Simulation summary

compound, method, remark, result
Hf0.95Nb0.05O2.02 glass, r2SCAN+rVV10, a learned potential made the glass; this method failed its lab check; its conductivities tend to be low, Allen-Feldman thermal conductivity (100 K) 0.425 W/(m K); Allen-Feldman thermal conductivity (150 K) 0.593 W/(m K); Allen-Feldman thermal conductivity (200 K) 0.722 W/(m K); Allen-Feldman thermal conductivity (250 K) 0.818 W/(m K); Allen-Feldman thermal conductivity (400 K) 0.974 W/(m K); Allen-Feldman thermal conductivity (500 K) 1.02 W/(m K)
melt-quenched amorphous 55Ta₂O₅–45HfO₂ (mol%), r2SCAN+rVV10, a learned potential made the glass; this method failed its lab check; its conductivities tend to be low, Allen-Feldman thermal conductivity (600 K) 0.842 W/(m K)
Hf0.73Al0.27O1.87 glass, r2SCAN+rVV10, a learned potential made the glass; this method failed its lab check; its conductivities tend to be low, Allen-Feldman thermal conductivity (100 K) 0.379 W/(m K); Allen-Feldman thermal conductivity (150 K) 0.538 W/(m K); Allen-Feldman thermal conductivity (200 K) 0.664 W/(m K); Allen-Feldman thermal conductivity (250 K) 0.759 W/(m K); Allen-Feldman thermal conductivity (400 K) 0.917 W/(m K); Allen-Feldman thermal conductivity (500 K) 0.968 W/(m K)
amorphous Ge18Te82, r2SCAN+rVV10, a learned potential made the glass; this method failed its lab check; its conductivities tend to be low, Allen-Feldman thermal conductivity (100 K) 0.121 W/(m K); Allen-Feldman thermal conductivity (150 K) 0.124 W/(m K); Allen-Feldman thermal conductivity (200 K) 0.126 W/(m K); Allen-Feldman thermal conductivity (250 K) 0.126 W/(m K); Allen-Feldman thermal conductivity (400 K) 0.127 W/(m K); Allen-Feldman thermal conductivity (500 K) 0.127 W/(m K)
Ge0.41Te0.39As0.2 glass, r2SCAN+rVV10, a learned potential made the glass; this method failed its lab check; its conductivities tend to be low, Allen-Feldman thermal conductivity (600 K) 0.165 W/(m K)
amorphous Zr50Bi25Ti25 oxide, r2SCAN+rVV10, a learned potential made the glass; this method failed its lab check; its conductivities tend to be low, Allen-Feldman thermal conductivity (100 K) 0.389 W/(m K); Allen-Feldman thermal conductivity (150 K) 0.563 W/(m K); Allen-Feldman thermal conductivity (200 K) 0.692 W/(m K); Allen-Feldman thermal conductivity (250 K) 0.783 W/(m K); Allen-Feldman thermal conductivity (400 K) 0.925 W/(m K); Allen-Feldman thermal conductivity (500 K) 0.968 W/(m K)
"silicon-nitrogen-hydrogen glass (40 at.% Si, 35 at.% N and 25 at.% H, mass density 2.564 g cm⁻³)", r2SCAN+rVV10, a learned potential made the glass; this method failed its lab check; its conductivities tend to be low, Allen-Feldman thermal conductivity (100 K) 0.411 W/(m K); Allen-Feldman thermal conductivity (150 K) 0.621 W/(m K); Allen-Feldman thermal conductivity (200 K) 0.775 W/(m K); Allen-Feldman thermal conductivity (250 K) 0.890 W/(m K); Allen-Feldman thermal conductivity (400 K) 1.10 W/(m K); Allen-Feldman thermal conductivity (500 K) 1.17 W/(m K)
Te0.67Ga0.19Ge0.14 glass, r2SCAN+rVV10, a learned potential made the glass; this method failed its lab check; its conductivities tend to be low, Allen-Feldman thermal conductivity (100 K) 0.128 W/(m K); Allen-Feldman thermal conductivity (150 K) 0.133 W/(m K); Allen-Feldman thermal conductivity (200 K) 0.135 W/(m K); Allen-Feldman thermal conductivity (250 K) 0.136 W/(m K); Allen-Feldman thermal conductivity (400 K) 0.137 W/(m K); Allen-Feldman thermal conductivity (500 K) 0.137 W/(m K)